r2SCAN+rVV10 run on BaRhBi3 (I4mm, No. 107) finished: calculated band-gap energy (incl. SOC) = 0.00 eV
r2SCAN+rVV10 run on Sb2Se (C2/m, No. 12) finished: calculated band-gap energy (incl. SOC) = 0.00 eV
r2SCAN run on Pr3Rh4Pb13 (Pm-3n) (remark: 4f levels left out) finished: calculated band-gap energy (incl. SOC) = 0.00 eV
r2SCAN+rVV10 run on Ni2IrTe6 (C2/m, No. 12) finished: calculated band-gap energy (incl. SOC) = 0.00 eV
r2SCAN run on Ag5Au4Zn2 (P2/m, No. 10) finished: calculated band-gap energy (incl. SOC) = 0.00 eV
r2SCAN run on Pt2TiGa (Pmmn, No. 59) finished: calculated band-gap energy (incl. SOC) = 0.00 eV
r2SCAN run on Ti2TaIr3 (Pmma, No. 51) finished: calculated band-gap energy (incl. SOC) = 0.00 eV
r2SCAN run on Pd2Ag5Au4 (P2/m, No. 10) finished: calculated band-gap energy (incl. SOC) = 0.00 eV